When K2TlBiCl6 [Fm-3m, No. 225] is calculated with AM05, the volume of the conventional unit cell is 1470 Å³ and the number of atoms in the cell is 40.

We ran r²SCAN on Rb2K2OsO4 [C2/m] and found that its volume of the conventional unit cell is 361.1 Å³ and its number of atoms in the cell is 18.

When TaNbMoMn [Imm2, No. 44] is calculated with HSE, the volume of the conventional unit cell is 122.9 Å³, the number of atoms in the cell is 8 and the volume per atom is 15.36 Å³.

We ran r²SCAN on Ni4Au [C2/m] and found that its volume of the conventional unit cell (Z = 2) is 120.2 Å³.

We ran SevenNet-0 (machine-learned potential) on CdMg5Sb4 [P-42m] and found that its volume of the conventional unit cell (10 atoms) is 296.7 Å³.

We ran r²SCAN on Ca3Lu2Hf3O12 [Ia-3d, No. 230] and found that its volume of the conventional unit cell (Z = 8) is 2301 Å³.

We ran LDA on YCuMnGe2 [I-4m2, No. 119] and found that its volume of the conventional unit cell (10 atoms) is 160.6 Å³.

When GaSc2BP4 [Pm, No. 6] is calculated with HSE, the volume of the conventional unit cell is 138.3 Å³ and the number of formula units Z is 1.